Within AMSET without the carriers' screening of phonons (r2SCAN's bands fitted to HSE06's, with spin-orbit coupling), hexagonal SnKSb (P6$_{3}$mc) is found to have a μ$_{h}$ (AMSET, 600 K) of 74 cm²/Vs, a (S²σ)_max for hole doping (AMSET, T = 600 K) of 11.9 μW/(cm K²), a S (AMSET, p = 10¹⁹ cm⁻³, T = 600 K) of 294 uV/K, a p-type zT_max at 600 K for an assumed κ$_{lat}$ of 0.49, a hole mobility μ$_{h}$ at 600 K along the second-highest-mobility axis (AMSET) of 24 cm²/Vs and a Fröhlich scattering rate for holes in the pristine material at 600 K of 63.8 per ps.